Calculated properties

Calculations on Zr5VSb2 (I4/mcm) with r2SCAN meta-GGA yield an energy above hull of 6 meV/atom, a cohesive energy of 5.34 eV/atom, a states at Fermi level of 0.86 per eV per atom, an unenhanced Sommerfeld coefficient of 16.24 mJ/(mol K²), a density of 7.16 g/cm³ and a formation energy with spin-orbit coupling of -0.562 eV/atom.
Calculations on Nb2Se3S (P3m1, No. 156) with r²SCAN+rVV10 yield an energy above hull of 8 meV/atom, a cohesive energy of 5.18 eV/atom, a states at Fermi level of 0.40 per eV per atom, an unenhanced Sommerfeld coefficient of 5.58 mJ/(mol K²) and a density of 5.82 g/cm³.
Calculations on the (110) surface of CoV (Pm-3m) (8.1 Å film) with PBEsol+DMFT yield an electronic heat capacity coefficient γ of 25.16 mJ/(mol K²).
Calculations on Ni5AlSi (P4/mmm) with r2SCAN meta-GGA yield an energy above hull of 68 meV/atom, a cohesive energy of 4.91 eV/atom, a states at Fermi level of 0.65 per eV per atom, an unenhanced Sommerfeld coefficient of 10.78 mJ/(mol K²) and a density of 7.22 g/cm³.